Calculated properties

* cubic MgTiAuAg (space group F-43m): PET-MAD-S 1.6 (machine-learned potential) formation energy from the elements -0.3 eV/atom
* CuMoO3F2 (space group P21/m): r2SCAN and HSE06 ν of the strongest IR band 555 1/cm, integrated IR intensity (strongest peak) 2298 km/mol, total IR intensity 7872 km/mol, highest LO frequency of the IR-active modes 1020 1/cm
* triclinic ErWO₄Br (space group P-1): r2SCAN G-modulus 27.2 GPa, tensile modulus 71.1 GPa, ν 0.31, crystallographic density D_x 6.70 g/cm³, incompressibility K 60.5 GPa, universal elastic anisotropy index 1.2
* orthorhombic Zn(NH₃)CO₃ (space group Pna2₁), conduction electrons: r2SCAN with spin–orbit coupling thermoelectric power (TEP) at 600 K with doping of 1e+18 per cubic centimetre -521 μV/K, thermoelectric power (TEP) at 600 K with doping of 1e+19 per cubic centimetre -324 μV/K, thermoelectric power (TEP) at 600 K with doping of 1e+20 per cubic centimetre -144 μV/K
* tetragonal TlPd₅As (space group P4/mmm): r2SCAN lowest optical-branch frequency at the BZ center (negative for an imaginary mode) 77.49 1/cm
* cubic Ca₆InO₈ (space group Fm-3m): r2SCAN distance between the nearest indium and oxygen atoms 2.17 Å, distance between the nearest calcium and oxygen atoms 2.38 Å
* La6FeIn2 (space group P-62m): r2SCAN principal EFG component V_zz at the Fe site -6.24 ×10²¹ V/m², electric field gradient asymmetry η at the iron nucleus 0.12, principal EFG component V_zz at the In site 2.05 ×10²¹ V/m², electric field gradient asymmetry η at the indium nucleus 0.10, abs(C_Q) for In 38.4 MHz, highest pure quadrupole resonance frequency of indium 6.39 MHz
* Lu(OH)2Cl (space group P21/m), electrons: HSE06 with spin–orbit coupling maximum S²σ/τ at 300 K 4.2 ×10¹⁰ W/(m K² s), maximum S²σ/τ at 600 K 12 ×10¹⁰ W/(m K² s), maximum S²σ/τ at 900 K 23 ×10¹⁰ W/(m K² s)
* rhombohedral AgScSeS (space group R3m), conduction electrons: r2SCAN with spin–orbit coupling (remark: The undoped crystal's own electrons and holes change the coefficient by 10 μV/K or more up to 10¹⁸ per cm³ at 900 K, and the second set's often at heavier doping and lower temperature too. Those values hang on the gap, and on giving electrons and holes the same relaxation time. r2SCAN usually makes a gap too narrow. HSE06 gives these bands a gap of 1.82 eV) thermoelectric power (TEP) at 300 K with doping of 1e+18 per cubic centimetre -617 μV/K, thermoelectric power (TEP) at 300 K with doping of 1e+19 per cubic centimetre -419 μV/K, thermoelectric power (TEP) at 300 K with doping of 1e+20 per cubic centimetre -225 μV/K, thermoelectric power (TEP) at 300 K with doping of 1e+21 per cubic centimetre -70 μV/K
* monoclinic LiCuCl₄ (space group P2₁/c): r2SCAN+rVV10 formation energy from the elements -1.1 eV/atom
* monoclinic MgBe₃Te₄ (space group Pm), temperature: 300, carriers: holes, doping: 19: AMSET in r2SCAN with spin-orbit coupling AMSET hole drift mobility at T = 300 K 168 cm²/Vs, S (AMSET, p = 10¹⁹ cm⁻³, T = 300 K) 233 μV/K, peak thermoelectric power factor (PF) for holes calculated with AMSET at 300 K 15.1 μW/(cm K²)
* orthorhombic C₆H₆FN (space group Pca2₁): HSE06 calculated minimum direct band gap 3.63 eV, calculated band gap in the presence of spin-orbit coupling 3.63 eV
* tetragonal Pd₃PtAg₂Ga₂ (space group I4mm): PBEsol mean density of states in a window of roughly ±0.4 eV centred on E_F 0.280 states/eV per atom, arithmetic mean of the Voigt and Reuss shear moduli 54.65 GPa, Hill-averaged Young's modulus 147.7 GPa, maximum phonon frequency at Γ (simulation cell) 228.8 1/cm, E_mix (ref. Pt₂AgGa and Pd₂AgGa, both P4/mmm) -5.035 meV per atom, Hill-averaged Poisson ratio 0.352
* Ca3LaRhO6 (space group R-3c), at 300 K: r2SCAN cutoff frequency for 50% of the phonon heat transport in 100 nm grains 80 1/cm, cutoff frequency for 90% of the phonon heat transport in 100 nm grains 307 1/cm
* rhombohedral CaNiO₃ (space group R-3c): r2SCAN+U spectral extent of optical hyperbolicity 0.00 eV, ⟨ε_2^inter⟩ (800–2500 nm) 19
* tetragonal Al₂GeTe (space group I-42d): Boltzmann equation in r2SCAN fraction of the phonon thermal conductivity carried by interband tunneling at 300 K (r2SCAN BTE) 1.00 %, κ_L anisotropy (max/min) at 300 K from the r²SCAN phonon BTE 1.07, lattice contribution to the thermal conductivity along the least conducting axis at 300 K, calculated by solving the BTE with the r²SCAN functional 21.44 W/(m K), mean phonon Γ/ω (r2SCAN, 300 K) 0.7 %, average κ_L (r2SCAN, 300 K) 22.42 W/(m K)
* CaF2 (space group Fm-3m), In migration by the interstitial mechanism, fluorite-type, charge +1: HSE06 (remark: r2SCAN's barrier changed by -0.34 eV from the smaller supercell to the larger, so it may not be converged in the cell's size) 3D migration barrier 1.69 eV
* rhombohedral Ti₅Mo₂C₇ (space group R-3m): r2SCAN formation energy from the elements -0.8 eV/atom
* trigonal Li₃HoSb₂ (space group P-3m1), antisite Ho on the Li sublattice, under growth conditions most conducive to the defect, on the 1a site at (0, 0, 0): r2SCAN with HSE06 band edges (remark: further charges may be stable) formation energy E_f of the defect with charge +2 for a Fermi level at the top of the valence band 0.53 eV, formation energy E_f of the defect with charge +1 for a Fermi level at the top of the valence band 0.64 eV, formation energy E_f of the defect with charge 0 for a Fermi level at the top of the valence band 0.77 eV
* LaNi₃/AlN(0001) interface: r2SCAN with HSE06 band edges (remark: this method failed its lab check) Schottky barrier to the conduction band 2.69 eV, Schottky barrier to the valence band 2.91 eV
* In0.125Al0.8125Ga0.0625Sb/Al0.75Ga0.25Sb on GaSb(110): HSE06 with spin–orbit coupling conduction band offset of Al₀.₇₅Ga₀.₂₅Sb with respect to In₀.₁₂₅Al₀.₈₁₂₅Ga₀.₀₆₂₅Sb 0.077 eV, valence band offset of In₀.₁₂₅Al₀.₈₁₂₅Ga₀.₀₆₂₅Sb with respect to Al₀.₇₅Ga₀.₂₅Sb 0.031 eV, calculated E_g(In₀.₁₂₅Al₀.₈₁₂₅Ga₀.₀₆₂₅Sb) 1.232 eV, calculated E_g(Al₀.₇₅Ga₀.₂₅Sb) 1.339 eV
* cubic Ba₂ZnRhO₆ (space group Fm-3m): r2SCAN energy above the ground-state hull 0.0 meV per atom, E_coh 4.70 eV/atom, crystallographic density D_x 6.81 g/cm³
* monoclinic AuSb₂S₂ (space group P2₁/m), p-type transport: HSE06 with spin–orbit coupling thermoelectric power (TEP) at 300 K with doping of 1e+18 per cubic centimetre 2 μV/K, thermoelectric power (TEP) at 300 K with doping of 1e+19 per cubic centimetre 2 μV/K, thermoelectric power (TEP) at 300 K with doping of 1e+20 per cubic centimetre 2 μV/K, thermoelectric power (TEP) at 300 K with doping of 1e+21 per cubic centimetre 2 μV/K
* monoclinic Ca₂Ir₂Ge₂B (space group C2/m): r2SCAN free-carrier plasma energy without interband screening 3.20 eV, minimum unscreened plasma energy over polarizations 1.80 eV, lowest bulk plasmon energy 16.28 eV, percentage of solar radiation absorbed by an opaque slab 54 %, visible light transmittance of a 10 nm film 37 %, spectral extent of optical hyperbolicity 0.05 eV
* orthorhombic AuGeTe (space group Pmn2₁), (010) slab: r2SCAN+D4 vacuum work function 4.7 eV
* triclinic C₁₂H₂₄Ca₂CoN₆O₂₄ (space group P-1): r2SCAN+U+rVV10 abs(C_Q) for Co 172 MHz, highest pure quadrupole resonance frequency of cobalt 36.7 MHz
* Cs2HfCl4F2 (space group C2/m): r2SCAN+rVV10 average volume per atom 29 A^3/atom
* Cs2ScI5 (space group P4/mmm), +1.5% uniaxial strain along [001]: r2SCAN average volume per atom 51 A^3/atom
* Ca5Ag2Si2 (space group Cmce): r2SCAN principal EFG component V_zz at the Ag site -3.51 ×10²¹ V/m², electric field gradient asymmetry η at the silver nucleus 0.10, principal EFG component V_zz at the Si site 2.26 ×10²¹ V/m², electric field gradient asymmetry η at the silicon nucleus 0.84
* orthorhombic Cs₂BaTiSe₅ (space group Pnma), (011) slab: r2SCAN+rVV10 surface energy σ 0.2 J m⁻²
* tetragonal DyCuSb₂ (space group P4/nmm): r2SCAN ρλ along the worst axis 59.4 ×10⁻¹⁶ Ω m²
* monoclinic InS (indium(II) sulfide) (space group C2/m), at T = 600 K: r2SCAN+rVV10 frequency at which the normalised accumulated lattice thermal conductivity reaches 50% 44 1/cm, frequency at which the normalised accumulated lattice thermal conductivity reaches 90% 106 1/cm